tetragonal SnZrHf₆O₁₆ (001) [P4̄2m] | r2SCAN meta-GGA | surface energy: 1.6 J/m²
tetragonal Al₂Pd₂Ba (104) [P4/nmm] | r2SCAN meta-GGA | surface energy: 0.9 J/m²
tetragonal AgZrMg₄ (100) [P4/mmm], half a layer of Mg₂Ag termination above Mg₂Zr | r2SCAN meta-GGA | surface energy: 1.2 J/m²
rhombohedral Hf₅CN₄ (101̄10) [R3̄m], Hf₅CN₄ termination above Hf₅CN₄ | r2SCAN meta-GGA | surface energy: 1.7 J/m²
alpha-UO₃ (101̄0) [P3̄m1], 13.0 Å film | r2SCAN meta-GGA | surface energy: 0.7 J/m²
eta-Sn₄Au (110) [Ccce] | r2SCAN meta-GGA (remark: perhaps lowered by a distortion) | surface energy: 0.4 J/m²
LiLa3SnTe3 [Cc], (010) surface | r²SCAN+rVV10 | surface energy: 0.8 J/m²
cubic CoFe₂Ge (210) [F4̄3m] | r2SCAN meta-GGA | surface energy: 2.0 J/m²
tetragonal BiPd₆Mg₅ (001) [P4/mmm] | r2SCAN meta-GGA | surface energy: 0.6 J/m²
rhombohedral RuBa₄O₆ (011̄2) [R3̄c] | r2SCAN meta-GGA | surface energy: 0.8 J/m²
tetragonal Ga₂Zr₂La (100) [I4/mmm], 8.5 Å film | MACE-MPA-0 (machine-learned potential) | surface energy: 1.2 J/m²
rutile RuO₂ (110), 12.6 Å film | MACE-MPA-0 (machine-learned potential) | surface energy: 1.1 J/m²